DFT results

C₆H₆NO₈PrS (P1̄) was studied in r2SCAN+rVV10, where its lattice vibrational entropy at 50 K equals 21 J/(mol K), its lattice vibrational entropy at 100 K equals 76 J/(mol K), its lattice vibrational entropy at 200 K equals 184 J/(mol K), its lattice vibrational entropy at 298 K equals 278 J/(mol K), its lattice vibrational entropy at 600 K equals 515 J/(mol K) and its lattice vibrational entropy at 1000 K equals 741 J/(mol K).

the Sc-Ti-Zn compound Sc₂TiZn₃ (P4/mmm) was studied in PBEsol+DMFT, where its coefficient of the T-linear term in the electronic heat capacity equals 15.738 mJ/(mol K²).